With HSE06 with spin–orbit coupling, we obtain for Ag2GeS3 (Imm2, #44) an undoped thermopower S at 600 K with relaxation time inversely proportional to the DOS of -662 μV/K and an undoped thermopower S at 900 K with relaxation time inversely proportional to the DOS of -440 μV/K. Calculations on InTeBr (P21/c) with r2SCAN with spin–orbit coupling yield an undoped thermopower S at 900 K with relaxation time inversely proportional to the DOS of 48 μV/K. With r2SCAN with spin–orbit coupling, we obtain for ZnIr2S4 (Fd-3m, #227) (remark: The undoped crystal's own electrons and holes change the coefficient by 10 μV/K or more up to 10¹⁸ per cm³ at 900 K, and the second set's often at heavier doping and lower temperature too. Those values hang on the gap, and on giving electrons and holes the same relaxation time. r2SCAN usually makes a gap too narrow. HSE06 gives these bands a gap of 2.13 eV) an undoped thermopower S at 900 K with relaxation time inversely proportional to the DOS of -616 μV/K. Calculations on ordered Sr0.5Ca1.5Si (Pmc21, #26) with HSE06 with spin–orbit coupling yield an undoped thermopower S at 600 K with relaxation time inversely proportional to the DOS of -607 μV/K and an undoped thermopower S at 900 K with relaxation time inversely proportional to the DOS of -415 μV/K. With r2SCAN with spin–orbit coupling, we obtain for CoP2 (P21/c) (remark: The undoped crystal's own electrons and holes change the coefficient by 10 μV/K or more up to 10¹⁹ per cm³ at 600 K and up to 10²⁰ at 900 K, and the second set's often at heavier doping and lower temperature too. Those values hang on the gap, and on giving electrons and holes the same relaxation time. r2SCAN usually makes a gap too narrow. HSE06 gives these bands a gap of 0.77 eV) an undoped thermopower S at room temperature with relaxation time inversely proportional to the DOS of 897 μV/K, an undoped thermopower S at 600 K with relaxation time inversely proportional to the DOS of 423 μV/K and an undoped thermopower S at 900 K with relaxation time inversely proportional to the DOS of 247 μV/K. Calculations on LiAlSi (F-43m) with HSE06 with spin–orbit coupling yield an undoped thermopower S at room temperature with relaxation time inversely proportional to the DOS of -265 μV/K, an undoped thermopower S at 600 K with relaxation time inversely proportional to the DOS of -154 μV/K and an undoped thermopower S at 900 K with relaxation time inversely proportional to the DOS of -101 μV/K. Calculations on ordered In0.25Ga0.75Sb (P-43m, #215) with r2SCAN with spin–orbit coupling (remark: The undoped crystal's own electrons and holes change the coefficient by 10 μV/K or more up to 10¹⁹ per cm³ at 300 K, up to 10¹⁹ at 600 K and up to 10¹⁹ at 900 K, and the second set's often at heavier doping and lower temperature too. Those values, of which some even have their sign reversed, hang on the gap, and on giving electrons and holes the same relaxation time. r2SCAN can close a real gap) yield an undoped thermopower S at room temperature with relaxation time inversely proportional to the DOS of -17 μV/K, an undoped thermopower S at 600 K with relaxation time inversely proportional to the DOS of 1 μV/K and an undoped thermopower S at 900 K with relaxation time inversely proportional to the DOS of -2 μV/K. With HSE06 with spin–orbit coupling, we obtain for Bi3InTe6 (R3m) an undoped thermopower S at room temperature with relaxation time inversely proportional to the DOS of -115 μV/K, an undoped thermopower S at 600 K with relaxation time inversely proportional to the DOS of -87 μV/K and an undoped thermopower S at 900 K with relaxation time inversely proportional to the DOS of -68 μV/K. Calculations on anti-CdCl2-type Cs2O with r2SCAN with spin–orbit coupling yield an undoped thermopower S at 900 K with relaxation time inversely proportional to the DOS of -878 μV/K. Calculations on orthorhombic SiP2 (Pbam, #55) with r2SCAN with spin–orbit coupling yield an undoped thermopower S at 900 K with relaxation time inversely proportional to the DOS of -466 μV/K. With r2SCAN with spin–orbit coupling, we obtain for SrCuAs (P63/mmc) (remark: The undoped crystal's own electrons and holes change the coefficient by 10 μV/K or more up to 10¹⁹ per cm³ at 300 K, up to 10¹⁹ at 600 K and up to 10²⁰ at 900 K, and the second set's often at heavier doping and lower temperature too. Those values hang on the gap, and on giving electrons and holes the same relaxation time. r2SCAN usually makes a gap too narrow. HSE06 gives these bands a gap of 0.49 eV) an undoped thermopower S at room temperature with relaxation time inversely proportional to the DOS of 128 μV/K, an undoped thermopower S at 600 K with relaxation time inversely proportional to the DOS of 116 μV/K and an undoped thermopower S at 900 K with relaxation time inversely proportional to the DOS of 106 μV/K. Calculations on sulvanite-type Cu3VTe4 (P-43m) with r2SCAN with spin–orbit coupling (remark: The undoped crystal's own electrons and holes change the coefficient by 10 μV/K or more up to 10¹⁸ per cm³ at 600 K and up to 10¹⁹ at 900 K, and the second set's often at heavier doping and lower temperature too. Those values hang on the gap, and on giving electrons and holes the same relaxation time. r2SCAN usually makes a gap too narrow. HSE06 gives these bands a gap of 1.00 eV) yield an undoped thermopower S at 600 K with relaxation time inversely proportional to the DOS of 544 μV/K and an undoped thermopower S at 900 K with relaxation time inversely proportional to the DOS of 363 μV/K.